compound  space group  theory  DMC cohesive energy [eV atom⁻¹]
MgB4 (magnesium tetraboride)  Pnma  diffusion Monte Carlo on cohesion (with LDA's fixed nodes)  5.29
BaSrAl4O8  Imm2  diffusion Monte Carlo on cohesion (with LDA's fixed nodes)  6.23
CsCaPO4 (cesium calcium phosphate)  P2_1/m  diffusion Monte Carlo on cohesion (with LDA's fixed nodes)  5.29